First-principles data

Compound	Space group	Functional	Result
h-ScN	P63/mmc	PET-OMAD-S+D3(BJ) (machine-learned potential)	conventional cell volume (Z = 2) 51.39 Å³; volume per atom 12.85 Å³
Sc$_{2}$Se$_{2}$Te	Immm	HISS	volume of the unit cell (10 atoms) 270.0 Å³